formula; symmetry; theory; result
trigonal Sn2SrTe3; #164; MACE-MPA-0 (machine-learned potential); "cell volume 209.3 Å³; number of formula units Z 1"
cubic AlCuHfIr; #216; r2SCAN meta-GGA; unit cell volume (16 atoms) 244.4 Å³
Ca4MgZn3; I4/mmm; r2SCAN meta-GGA; "cell volume V 828.4 Å³; number of formula units Z 4; volume per atom 25.89 Å³"
orthorhombic nickel germanide; -; DFT (PBE); "cell volume 109.9 Å³; number of atoms in the cell 8"